Computed values

r2SCAN+rVV10 run on Tl(IO3)(SeO4) (P2_1, #4) finished: unit cell volume = 283.4 Å³, number of atoms in the cell = 20
r2SCAN+D3(BJ) run on ZrSn2S6 (C2/m) finished: unit cell volume = 414.5 Å³, number of atoms in the cell = 18
GGA-PBEsol run on GeSi3O8 (Immm) finished: unit cell volume = 198.0 Å³, number of atoms in the cell = 24
r2SCAN+rVV10 run on NiPtP4 (P2_1/c, #14) finished: unit cell volume = 174.1 Å³, number of atoms in the cell = 12
SevenNet-l3i5 (machine-learned potential) run on EuCo2Si2 (I4/mmm, #139) finished: unit cell volume = 154.6 Å³, number of formula units Z = 2, volume per atom = 15.46 Å³
r2SCAN+rVV10 run on Cu3PdSbSe5 (P-1, #2) finished: unit cell volume (20 atoms) = 417.6 Å³
r²SCAN run on half-Heusler NbIrGe finished: unit cell volume = 214.6 Å³, number of atoms in the cell = 12
r²SCAN run on Rb4KAg3F12 (I4/mmm, #139) finished: unit cell volume (40 atoms) = 704.0 Å³